Calculated properties

r2SCAN+U and HSE06 gives O7 Si2 V1 Zr1 (#5) a highest polar longitudinal frequency of 1248 cm-1. r2SCAN+rVV10 gives Ba5As2OSe (Cmc21) a field gradient Vzz (O) of 1.43 ×10²¹ V/m², a field gradient's asymmetry (O) of 0.51, a quadrupole coupling size (O) of 0.883 MHz, a highest NQR line (O) of 0.253 MHz, a field gradient Vzz (Se) of 0.95 ×10²¹ V/m² and a field gradient's asymmetry (Se) of 0.90. r2SCAN+rVV10 predicts that Ag2 Br8 Ta1 (#10) has a nearest neighbours (Ta–Br) of 2.49 Å and a nearest neighbours (Ag–Br) of 2.60 Å. HSE06 gives Dy1 In1 Se2 (#166) a volume of 28.5 Å³ per atom.